First-principles data

Cu₄ZnAl₃ (Pmma) was studied in DFT-r2SCAN, where its electron occupation of the 3d subshell per copper atom equals 9.7, its occupied Cu 3d band center relative to the Fermi level equals -4.11 eV, its electron occupation of the 3d subshell per zinc atom equals 9.9, its occupied Zn 3d band center relative to the Fermi level equals -8.18 eV, its electron occupation of the 3p subshell per aluminum atom equals 2.8 and its occupied Al 3p band center relative to the Fermi level equals -4.50 eV.
Within DFT-r2SCAN, La4ScPd15 (P4/mmm) is found to have an electron occupation of the 4d subshell per palladium atom of 9.3 and an occupied Pd 4d band center relative to the Fermi level of -2.69 eV.